DFT results

HfPtSe3Te (Cm), at 1.5 GPa | LDA | density of states within about 0.2 eV of the Fermi level 0.258 states/eV per atom
Ba2CoAl (R3m), on the lattice of Ba2CoGa | r2SCAN+rVV10 | density of states within about 0.2 eV of the Fermi level 1.108 states/eV per atom | mean Fermi velocity 2.055 10⁵ m/s
HgSe (P6₃/mmc) | LDA (remark: doubtful) | density of states within about 0.2 eV of the Fermi level 0.343 states/eV per atom
In3Ba2SrAsSb2 (Amm2), on the lattice of Na3Ba2SrAsSb2 | SCAN | density of states within about 0.2 eV of the Fermi level 0.407 states/eV per atom
TaCr5 (Cmmm) | revTPSS | density of states within about 0.2 eV of the Fermi level 0.610 states/eV per atom
ZrTiAg (I4mm) | TM | density of states within about 0.2 eV of the Fermi level 0.658 states/eV per atom | mean Fermi velocity 3.301 10⁵ m/s
CePtIn₂ (Cmcm) | PBEsol (remark: doubtful: the average over energy may be far from the value at the Fermi level itself, and can even change the other way) | density of states within about 0.2 eV of the Fermi level 2.805 states/eV per atom
WPt₅ (P6̄2m), uniaxial [11̄00] strain of +3% | optB88-vdW | density of states within about 0.2 eV of the Fermi level 1.117 states/eV per atom | energy relative to the unstrained cell 9.300 meV/atom | uniaxial stress, positive in tension 5.814 GPa
AgCu₂GaS₄ (110) surface (Pmn2₁), 9.7 Å slab | GAM | density of states within about 0.2 eV of the Fermi level 0.758 states/eV per atom
TaIrCu (Cmcm) | LDA | density of states within about 0.2 eV of the Fermi level 0.378 states/eV per atom
V₂CoGa (Immm) | vdW-DF2 | density of states within about 0.2 eV of the Fermi level 1.099 states/eV per atom | mean Fermi velocity 2.332 10⁵ m/s
Pd₂GaAl₂ (P3̄m1) | PBEsol | density of states within about 0.2 eV of the Fermi level 0.235 states/eV per atom | Drude plasma energy (mean over directions) 5.861 eV | Drude plasma energy (in the basal plane) 6.387 eV | Drude plasma energy (along c) 4.631 eV | resistivity times mean free path, ρλ (mean over directions) 14.13 10⁻¹⁶ Ω m² | resistivity times mean free path, ρλ (in the basal plane) 12.03 10⁻¹⁶ Ω m²
Ag₂CoSn (P6₃/mmc) | BLYP | density of states within about 0.2 eV of the Fermi level 0.758 states/eV per atom
Ta₂Ru (001) surface (I4/mmm), 19.3 Å slab | r2SCAN+SOC | density of states within about 0.2 eV of the Fermi level 1.064 states/eV per atom
TaC (Cmcm), on the lattice of TaB | HSE06 | density of states within about 0.2 eV of the Fermi level 0.388 states/eV per atom | mean Fermi velocity 7.536 10⁵ m/s
Nb2TaC3 (Immm) | HSE06 | density of states within about 0.2 eV of the Fermi level 0.265 states/eV per atom